| Compound | Symmetry | System | Theory | Remark | Result |
|---|---|---|---|---|---|
| Ir$_5$Ni | No. 123 | (110) plane strained biaxially by -2% | vdW-DF | - | density of electronic states g(E) within roughly 0.2 eV on either side of the Fermi level 1.130 states/eV per atom; total energy per atom referenced to zero strain 18.18 meV atom⁻¹; average in-plane normal stress (+ tensile, − compressive) -10.41 GPa |
| Ni$_4$YbZn | No. 216 | at the lattice parameters of YbNi$_4$Au | LDA | doubtful | density of electronic states g(E) within roughly 0.2 eV on either side of the Fermi level 1.132 states/eV per atom |